Simulation summary

LiLaSb (space group P4/nmm, #129); r2SCAN+rVV10; formation enthalpy: -1.08 eV/atom
BaGa2O(BO3)2 (space group R32); DFT-r2SCAN; conduction-band density-of-states effective mass: 0.57 m0; effective DOS N_c (T = 300 K): 1.1e+19 cm⁻³; energy offset of the second conduction band from the first: 1.93 eV; effective mass (holes): 21 m0; m*_DOS,h: 25 m0; effective density of states in the valence band at room temperature: 3.2e+21 cm⁻³
K2Na2HgAs2 (space group R-3m, #166); DFT-r2SCAN (remark: without LO-TO splitting); maximum zone-center phonon frequency (no LO-TO splitting): 237 cm^-1
HfZrO4(001) (P-1) [baddeleyite (001)]/La2Sn2O7(100) (Fd-3m) heterojunction; r2SCAN+rVV10 with HSE06 band edges; barrier height for holes going from HfZrO4 to La2Sn2O7: 0.80 eV; barrier height for electrons going from La2Sn2O7 to HfZrO4: 1.72 eV
Ru2TiGe (space group Fm-3m, #225); DFT-HSE06; theoretical minimum direct band gap: 0.91 eV; theoretical band gap with SOC: 0.68 eV
Ga3Al3P4Sb2 (space group P3m1, #156); HLE17 (remark: doubtful: the gap is so narrow that the bands may be inverted); conduction-band effective mass: 0.11 m0
KSmP4O12 (space group C2/c); DFT-r2SCAN (remark: without LO-TO splitting); maximum zone-center phonon frequency (no LO-TO splitting): 1352 cm^-1
SrSb3Se6 (space group P21/m, #11); r2SCAN+rVV10; PDOS(E_F) of strontium 4d orbitals per eV per atom of Sr: 0.084; PDOS(E_F) of antimony 5s orbitals per eV per atom of Sb: 0.17; PDOS(E_F) of antimony 5p orbitals per eV per atom of Sb: 0.063; PDOS(E_F) of selenium 4p orbitals per eV per atom of Se: 0.36
calcium subnitride (space group R-3m, #166); vdW-DF3-opt2; shear modulus of a randomly oriented polycrystal: 16.6 GPa; isotropic modulus of elasticity E: 43.3 GPa; Poisson's ratio of a randomly oriented polycrystal: 0.306; C11: 106 GPa; C12: 29.1 GPa; C13: 6.9 GPa
ScHf2TiN4 (space group P2/m, #10); DFT-r2SCAN; theoretical band gap: 0.00 eV
LiLa2SbO6 (space group P21/c, #14); DFT-r2SCAN; 5p orbital population per Sb atom (occupied states): 1.0; mean energy of the filled antimony 5p states measured from the valence band edge: -3.91 eV; 2p orbital population per O atom (occupied states): 4.9; mean energy of the filled oxygen 2p states measured from the valence band edge: -1.58 eV
Zn2Pd6B (space group Fm-3m); DFT-HSE06; density of electronic states g(E) within roughly 0.2 eV on either side of the Fermi level: 0.193 states/eV per atom
Zr2C (space group R-3m); PET-OMAD-S (machine-learned potential) (remark: without LO-TO splitting); maximum zone-center phonon frequency (no LO-TO splitting): 582 cm^-1
WPtAu (space group P4/nmm, #129); DFT-r2SCAN; shear modulus G: 56.7 GPa; Young's modulus of elasticity: 157 GPa; Poisson's ratio (μ): 0.38; crystal density: 19.7 g/cm³; K: 219 GPa; Ranganathan–Ostoja-Starzewski anisotropy index: 1.7
magnesium metavanadate (space group P21, #4); DFT-HSE06; theoretical band gap: 2.77 eV
AlSnAsO4 (space group P21/c); r2SCAN+rVV10; volume per atom: 15.9 Å3/atom